| Crystal | Symmetry | Functional | Result |
|---|---|---|---|
| In2Ti2O7 | C2/m | r²SCAN | conventional cell volume (22 atoms) 301.2 Å³ |
| Sc4In3AlN8 | Cm | PBEsol | volume of the unit cell 364.0 Å³; number of formula units Z 2 |
| Nb4Rh17Te4 | Cm | r²SCAN | conventional cell volume 856.5 Å³; number of formula units Z 2 |
| MoZn2Al5 | P3 | r²SCAN | volume of the conventional unit cell 360.5 Å³; number of formula units Z 3 |
| tellurium disulfide | Pbca | r2SCAN+D4 | unit-cell volume (12 atoms) 347.9 Å³ |
| ordered HgBe2Se0.5Te2.5 | P3m1 | PET-OMAD-S+D3(BJ) (machine-learned potential) | volume of the unit cell (12 atoms) 286.4 Å³ |
| CuVO2 | R-3m | r2SCAN+rVV10 | cell volume (hexagonal axes, 12 atoms) 128.8 Å³ |
| NaAl(CO3)2 | R3 | r²SCAN | unit cell volume (hexagonal axes, Z = 3) 309.3 Å³; volume per atom 10.31 Å³ |
| ruthenium monosilicide | Fm-3m | PBE | unit cell volume (Z = 4) 116.5 Å³ |
| CaTiBr6 | P312 | rev-vdW-DF2 | cell volume V (Z = 1) 248.7 Å³ |
| Sc2Ir5GaB2 | P4/mbm | r²SCAN | cell volume V (Z = 2) 266.4 Å³ |
| V2SiB2 | P63/mmc | r²SCAN | unit cell volume (Z = 2) 100.6 Å³; volume per atom 10.06 Å³ |
| YInN2 | P4/mmm | PBEsol | volume of the unit cell (Z = 1) 53.98 Å³ |
| Al4As3Sb | R3m | PET-MAD-S 1.6+D3(BJ) (machine-learned potential) | unit-cell volume (hexagonal axes) 578.8 Å³; number of formula units Z 3 |
| K2InNpO6 | Fm-3m | r²SCAN | unit cell volume 581.6 Å³; number of atoms in the cell 40; volume per atom 14.54 Å³ |
| TaW5 | C2/m | r²SCAN | unit cell volume 194.3 Å³; number of formula units Z 2 |
| Sc2InGaB2N6 | C2 | PBEsol | conventional cell volume 537.5 Å³; number of formula units Z 4 |
| Ni2PtAu | P4/mmm | r²SCAN | unit cell volume 54.28 Å³; number of atoms in the cell 4 |
| SnGe4Si | Cm | r²SCAN | unit-cell volume 289.7 Å³; number of formula units Z 2; volume per atom 24.14 Å³ |
| Sr3PbTe4 | P4/mmm | LDA | unit-cell volume (Z = 1) 274.0 Å³ |
| tantalum dioxide | I41/amd | r²SCAN | unit cell volume (Z = 4) 140.8 Å³ |
| ZnInAsSe | R3m | PBEsol | cell volume V (hexagonal axes) 306.1 Å³; number of formula units Z 3; volume per atom 25.51 Å³ |
| ZrNbRu2 | Fm-3m | r²SCAN | conventional cell volume 263.5 Å³; number of atoms in the cell 16 |
| La3CuGe3 | Imm2 | r²SCAN | conventional cell volume (14 atoms) 350.6 Å³ |
| Ni12GaSn3 | P4/mmm | r²SCAN | unit cell volume 194.9 Å³; number of formula units Z 1 |
| quicklime | P63/mmc | PBEsol | cell volume V 53.99 Å³; number of atoms in the cell 4 |
| YZrBi | I4/mmm | PBEsol | unit cell volume (12 atoms) 306.4 Å³ |
| ordered InP0.5As0.5 | P-4m2 | r²SCAN | cell volume (4 atoms) 108.3 Å³ |
| GeOF2 | P21 | r2SCAN+rVV10 | cell volume V (Z = 4) 214.1 Å³ |
| Ho2CoPtO6 | P21/c | PBE+U | unit cell volume (Z = 2) 233.8 Å³; volume per atom 11.69 Å³ |
| Rh5TlAl4 | P4/mmm | r²SCAN | volume of the conventional unit cell (10 atoms) 141.5 Å³; volume per atom 14.15 Å³ |
| Ge2Bi2Se5 | Cm | MACE-MPA-0 (machine-learned potential) | cell volume V 519.9 Å³; number of formula units Z 2 |